r2SCAN+U + SOC gives O1-nickel(IV) oxide (remark: The undoped crystal's own electrons and holes change the coefficient by 10 μV/K or more up to 10¹⁸ per cm³ at 900 K, and the second set's often at heavier doping and lower temperature too. Those values hang on the gap, and on giving electrons and holes the same relaxation time. HSE06 gives these bands a gap of 2.49 eV) a Seebeck coefficient Sa of the undoped material at 900 K of -416 μV K⁻¹ and a Sc (undoped, 900 K) of -364 μV K⁻¹.
HSE06 + SOC predicts that hafnium tin sulfide (HfSnS3) in Pnma, No. 62 has a Seebeck coefficient Sa of the undoped material at 900 K of 768 μV K⁻¹, a Sb (undoped, 900 K) of -601 μV K⁻¹ and a Sc (undoped, 900 K) of 759 μV K⁻¹.